Simulation summary

| formula | symmetry | functional | remark | result |
|---|---|---|---|---|
| SnTiO4 | I41md | DFT (r2SCAN) | signs depend on the cell's orientation | piezoelectric strain tensor component d15 4.7 pC/N; piezoelectric strain tensor component d31 0.6 pC/N; piezoelectric strain tensor component d33 -0.1 pC/N |
| In2Mg3S6 | R3 | r2SCAN+rVV10 and r2SCAN | signs depend on the cell's orientation | piezoelectric strain tensor component d11 -0.4 pC/N; piezoelectric strain tensor component d14 1.8 pC/N; piezoelectric strain tensor component d15 -11.0 pC/N; piezoelectric strain tensor component d22 0.0 pC/N; piezoelectric strain tensor component d31 -7.9 pC/N; piezoelectric strain tensor component d33 15.1 pC/N |
| ordered Mg0.5Cd0.5Te | P-4m2 | r2SCAN+rVV10 and r2SCAN | signs depend on the cell's orientation | piezoelectric strain tensor component d15 -6.2 pC/N; piezoelectric strain tensor component d31 -3.6 pC/N |
| CdC7H2O6·3H2O | P1 | DFT (r2SCAN) | signs depend on the cell's orientation | piezoelectric strain tensor component d31 11.7 pC/N; piezoelectric strain tensor component d32 0.8 pC/N; piezoelectric strain tensor component d33 -10.3 pC/N; piezoelectric strain tensor component d34 14.3 pC/N; piezoelectric strain tensor component d35 -3.2 pC/N; piezoelectric strain tensor component d36 -1.1 pC/N |
| Al4ZnAs4Se | R3m | DFT (r2SCAN) | signs depend on the cell's orientation | piezoelectric strain tensor component d15 1.0 pC/N; piezoelectric strain tensor component d22 0.5 pC/N; piezoelectric strain tensor component d31 0.4 pC/N; piezoelectric strain tensor component d33 -0.2 pC/N |
| Al11ZnLaO19 | P63mc | DFT (r2SCAN) | signs depend on the cell's orientation | piezoelectric strain tensor component d15 0.5 pC/N; piezoelectric strain tensor component d31 0.4 pC/N; piezoelectric strain tensor component d33 -1.8 pC/N |
| Al4InAgSe8 | C2 | r2SCAN+rVV10 and r2SCAN | signs depend on the cell's orientation | piezoelectric strain tensor component d34 -5.4 pC/N; piezoelectric strain tensor component d36 -2.4 pC/N |
| MgSrH4 | Cmc21 | DFT (r2SCAN) | signs depend on the cell's orientation | piezoelectric strain tensor component d15 -1.7 pC/N; piezoelectric strain tensor component d24 7.7 pC/N; piezoelectric strain tensor component d31 9.6 pC/N; piezoelectric strain tensor component d32 2.9 pC/N; piezoelectric strain tensor component d33 -19.3 pC/N |
| WZn2CuO6 | P1 | r2SCAN and HSE06 | signs depend on the cell's orientation | piezoelectric strain tensor component d31 -2.1 pC/N; piezoelectric strain tensor component d32 2.0 pC/N; piezoelectric strain tensor component d33 1.3 pC/N; piezoelectric strain tensor component d34 -7.8 pC/N; piezoelectric strain tensor component d35 1.2 pC/N; piezoelectric strain tensor component d36 -6.8 pC/N |
| BaHgGeSe4 | Ama2 | r2SCAN+rVV10 and r2SCAN | signs depend on the cell's orientation | piezoelectric strain tensor component d15 -14.2 pC/N; piezoelectric strain tensor component d24 -5.9 pC/N; piezoelectric strain tensor component d31 -0.3 pC/N; piezoelectric strain tensor component d32 -2.8 pC/N; piezoelectric strain tensor component d33 -1.3 pC/N |
| CsGeI3 | R3m | r2SCAN+rVV10 and r2SCAN | signs depend on the cell's orientation | piezoelectric strain tensor component d15 -54.7 pC/N; piezoelectric strain tensor component d22 1.2 pC/N; piezoelectric strain tensor component d31 -1.0 pC/N; piezoelectric strain tensor component d33 -31.3 pC/N |
| BiAl2Sb | I-42d | r2SCAN+rVV10 and r2SCAN | signs depend on the cell's orientation | piezoelectric strain tensor component d14 3.9 pC/N; piezoelectric strain tensor component d36 4.0 pC/N |